Compound  Symmetry  Case  Functional  Remark  Result
c-Si  -  Al-Si pair (Al_Si–Si_i)  r²SCAN  Al_Si–Si_i(+2) has rearranged away from the named sites; Al_Si–Si_i(+1) has rearranged away from the named sites  transition level above valence band (+2/+1) -0.02 eV
corundum-type Mg4Ta2O9  #165  O self-interstitial  HSE06  -  transition level above valence band (+4/+2) 0.26 eV; transition level below conduction band (+4/+2) 5.78 eV; transition level above valence band (+2/+1) 0.75 eV; transition level below conduction band (+2/+1) 5.29 eV; transition level above valence band (+1/0) 0.94 eV; transition level below conduction band (+1/0) 5.10 eV
MgO  #225  vacancy-vacancy pair (V_Mg–V_Mg)  r²SCAN  -  transition level above valence band (-2/-3) 1.28 eV
ScWN3  #161  Mg dopant on a Sc site  r²SCAN with HSE06 band edges  -  transition level above valence band (+3/-1) 1.03 eV; transition level below conduction band (+3/-1) 1.41 eV
high-BaSi2O5  -  Al dopant on a Si site, site 8f at 0.24 0.38 0.18  HSE06  -  transition level above valence band (0/-1) 1.65 eV; transition level below conduction band (0/-1) 4.93 eV
PbSb2O6-type CaSb2O6  #162  O vacancy  HSE06  further charges may be stable  transition level above valence band (+2/0) 2.55 eV; transition level below conduction band (+2/0) 2.24 eV; transition level above valence band (0/-1) 4.52 eV; transition level below conduction band (0/-1) 0.27 eV
Cd2P6O17  P21/c  C on O's site, site 2a at 0 0 0  r²SCAN with HSE06 band edges  By its imaginary polar vibration the perfect crystal would distort at 0 K, and these numbers are for the undistorted form  transition level above valence band (+2/+1) 1.36 eV; transition level below conduction band (+2/+1) 5.08 eV; transition level above valence band (+1/0) 1.93 eV; transition level below conduction band (+1/0) 4.51 eV; transition level above valence band (0/-1) 3.57 eV; transition level below conduction band (0/-1) 2.87 eV
Cu2HfSe3  C2/m  N on Se's site, site 4i at 0.08 0 0.83  r²SCAN with HSE06 band edges  -  transition level above valence band (0/-1) 0.04 eV; transition level below conduction band (0/-1) 1.23 eV